DFT results

[DFT (r2SCAN)] Cu4Al3GaGe4 [#107]: unit cell volume = 373.9 Å³, number of formula units Z = 2
[DFT (r2SCAN)] Cd2HgBe2S5 [#160]: unit cell volume (hexagonal axes, Z = 3) = 624.2 Å³, volume per atom = 20.81 Å³
[DFT (r2SCAN)] Cr3Mn2ZnSi9 [#5]: unit cell volume = 1040 Å³, number of formula units Z = 6
[PET-OMat-S (machine-learned potential)] Al7PAs6 [R3m]: unit cell volume (hexagonal axes) = 972.0 Å³, number of formula units Z = 3
[rev-vdW-DF2] TaSn2SSe5 [#156]: unit cell volume = 218.1 Å³, number of atoms in the cell = 9
[optB86b-vdW] 1T-TiS2 [P-3m1]: unit cell volume (3 atoms) = 56.49 Å³
[rev-vdW-DF2] GaSe [C2/m]: unit cell volume (Z = 4) = 198.3 Å³
[DFT (LDA)] V2Ni10AsP [#139]: unit cell volume = 312.2 Å³, number of formula units Z = 2, volume per atom = 11.15 Å³
[DFT (r2SCAN)] CaTi2O4 [#63]: unit cell volume (28 atoms) = 299.0 Å³
[DFT (LDA)] Li5SbO5 [#12]: unit cell volume (Z = 2) = 212.2 Å³, volume per atom = 9.643 Å³
[r²SCAN+rVV10] LiLaMo6Se6S2 [P1]: unit cell volume (16 atoms) = 316.0 Å³, volume per atom = 19.75 Å³
[DFT (r2SCAN)] CaSb2O6 [#12]: unit cell volume (18 atoms) = 251.8 Å³